Computed values

## ZrKCsS3 (space group C2/c), point defect Tb_{K}
r2SCAN+rVV10 with HSE06 band edges results
remark: further charges may be stable
spectral width of the emission at T = 300 K (h⁺ capture, initial q = +1): 0.41 eV

## Ti3O3N2 (space group Cmcm), point defect N_{i}
r2SCAN with HSE06 band edges results
remark: further charges may be stable
spectral width of the emission at T = 300 K (h⁺ capture, initial q = -1): 0.57 eV

## Ti2BaF10 (space group C2/c), point defect Ho_{Ba}
r2SCAN with HSE06 band edges results
remark: further charges may be stable
spectral width of the emission at T = 300 K (h⁺ capture, initial q = 0): 0.75 eV

## HgMgO2 (space group R-3m), point defect Li_{Mg}
r2SCAN with HSE06 band edges results
remark: further charges may be stable
PL FWHM (300 K, electron capture, initial charge 0): 0.42 eV

## cubic zirconium oxysulfide, point defect N_{O}
r2SCAN with HSE06 band edges results
PL FWHM (300 K, electron capture, initial charge 0): 0.44 eV

## AlLiSi2O6 (space group C2/c), point defect Ni_{Li}
r2SCAN with HSE06 band edges results
remark: further charges may be stable
spectral width of the emission at T = 300 K (h⁺ capture, initial q = 0): 0.75 eV

## cation-ordered wurtzite WZn3N4, point defect Mn_{Zn}, crystallographic site 4b, atomic coordinates (0.25, 0.33, 0.5)
r2SCAN with HSE06 band edges results
PL FWHM (300 K, electron capture, initial charge +1): 0.49 eV

## rhombohedral yttrium oxyfluoride, point defect Ta_{i}
r2SCAN with HSE06 band edges results
remark: further charges may be stable
spectral width of the emission at T = 300 K (h⁺ capture, initial q = +2): 0.57 eV

## MoTmO4F (space group C2/m), point defect F_{O}, atomic position 4i: 0.26, 0, 0.45
r2SCAN with HSE06 band edges results
remark: further charges may be stable
spectral width of the emission at T = 300 K (h⁺ capture, initial q = 0): 0.77 eV

## CaSe2O5 (space group Pbca), La on Ca's site
r2SCAN with HSE06 band edges results
remark: further charges may be stable
spectral width of the emission at T = 300 K (h⁺ capture, initial q = 0): 0.80 eV

## triclinic CaGe2O5, point defect Fe_{Ge}, crystallographic site 1b, atomic coordinates (0, 0, 0.5)
r2SCAN with HSE06 band edges results
spectral width of the emission at T = 300 K (h⁺ capture, initial q = -1): 0.65 eV

## TaInSr2O6 (space group C2/m), point defect Mg_{In}
r2SCAN with HSE06 band edges results
remark: further charges may be stable
PL FWHM (300 K, electron capture, initial charge 0): 0.68 eV

## t-hafnium dioxide, point defect C_{O}
r2SCAN with HSE06 band edges results
remark: further charges may be stable
spectral width of the emission at T = 300 K (h⁺ capture, initial q = +3): 0.84 eV

## K2Rb2OI2 (space group I4/mmm), point defect Te_{I}
r2SCAN+rVV10 with HSE06 band edges results
remark: further charges may be stable
PL FWHM (300 K, electron capture, initial charge 0): 0.39 eV

## Lu2SiO5 (space group P21/c), Cl on O's site, site 4e at 0.29 0.06 0.3
r2SCAN with HSE06 band edges results
spectral width of the emission at T = 300 K (h⁺ capture, initial q = -1): 0.85 eV

## HP2-silicon disulfide, point defect Mn_{Si}, 4e site (0.2, 0.13, 0.66)
r2SCAN with HSE06 band edges results
remark: further charges may be stable
PL FWHM (300 K, electron capture, initial charge 0): 0.43 eV